## MgZn [P63/mmc]
r2SCAN results
unit cell volume: 211.1 Å³
number of atoms in the cell: 12

## Ta$_3$Ni$_4$ [I4/mmm]
r2SCAN results
conventional cell volume (Z = 2): 191.4 Å³
volume per atom: 13.67 Å³

## Cd3HgTe4 [Pmm2]
HSE06 results
cell volume V: 282.7 Å³
number of formula units Z: 1

## SrSnO$_3$ [Cmcm]
HSE06 results
cell volume: 263.6 Å³
number of formula units Z: 4

## Cl [C2/m]
r²SCAN+D3(BJ) results
unit-cell volume (8 atoms): 214.9 Å³

## magnetite (Fe3O4) [Fd-3m]
PBE results
remark: not the ground state
unit cell volume: 617.9 Å³
number of formula units Z: 8

## Au$_3$AgBi$_2$In$_2$ [Fmmm]
PBEsol results
volume of the conventional unit cell: 1392 Å³
number of atoms in the cell: 64

## Ca$_2$HfZrO$_6$ [R3]
r2SCAN results
volume of the unit cell (hexagonal axes): 406.8 Å³
number of formula units Z: 3
volume per atom: 13.56 Å³

## SrAu$_2$In [P6$_3$/mmc]
r2SCAN results
unit cell volume (Z = 2): 198.3 Å³

## LiBF$_4$ [C222$_1$]
r2SCAN results
unit cell volume (24 atoms): 310.8 Å³
volume per atom: 12.95 Å³

## InAlSb2 [R3m]
PET-OMat-S (machine-learned potential) results
cell volume V (hexagonal axes): 399.0 Å³
number of formula units Z: 3

## HfPdAl [P$\bar{6}$2m]
r2SCAN results
conventional cell volume: 155.8 Å³
number of atoms in the cell: 9

## Li$_2$BaPbF$_6$ [R3]
PBEsol results
unit cell volume (hexagonal axes, 30 atoms): 370.5 Å³

## WRuN [P4/nmm]
PET-OMat-S (machine-learned potential) results
cell volume V: 69.88 Å³
number of formula units Z: 2

## Mg$_2$MnPN$_4$ [Fmm2]
PBEsol results
volume of the conventional unit cell (Z = 4): 352.1 Å³

## wurtzite AlP [P6$_3$mc]
PBE+D3(BJ) results
unit cell volume: 81.26 Å³
number of formula units Z: 2

## CoNi$_2$ [Cmcm]
EAM (force field) results
volume of the conventional unit cell (12 atoms): 131.8 Å³

## Cs2PbGeCl6 [P4/mmm]
PBE results
cell volume V: 342.2 Å³
number of formula units Z: 1
volume per atom: 34.22 Å³

## LiCuGa2Se4 [I-42m]
PBEsol+D3 results
conventional cell volume: 347.9 Å³
number of atoms in the cell: 16

## RuCoSi [F$\bar{4}$3m]
PET-OMat-S (machine-learned potential) results
unit cell volume: 166.1 Å³
number of atoms in the cell: 12

## Sr$_2$IrPdAl$_4$ [Amm2]
r2SCAN results
unit-cell volume (Z = 2): 357.6 Å³
volume per atom: 22.35 Å³

## Pb2Ni3O8 [C2/m]
r²SCAN+U results
cell volume: 342.2 Å³
number of formula units Z: 2
volume per atom: 13.16 Å³

## SrRhNiBi$_2$ [P4/nmm]
PBEsol results
conventional cell volume: 226.6 Å³
number of formula units Z: 2

## LaPd$_4$Au [Cmmm]
PET-OMat-S (machine-learned potential) results
conventional cell volume: 231.9 Å³
number of atoms in the cell: 12
volume per atom: 19.33 Å³